Gd2ZrO5 (space group Cmcm), at 300 K
functional: r²SCAN
lattice contribution to the thermal conductivity: 9.0 W/(m K)
phonon thermal conductivity of the isotopically pure crystal: 9.1 W/(m K)
κph with boundary scattering for 100 nm grains: 5.4 W/(m K)
phonon thermal diffusivity: 4.4 mm²/s
volumetric heat capacity at constant volume: 2.07 MJ/(m³ K)
anharmonic phonon line width in % of frequency (heat-capacity-weighted average): 2.1

Sr2EuCu2GaO7 (space group Ima2), at 300 K
functional: r²SCAN
lattice contribution to the thermal conductivity parallel to a: 2.5 W/(m K)
κ_lat (b axis): 3.6 W/(m K)
lattice thermal conductivity along the c axis: 4.2 W/(m K)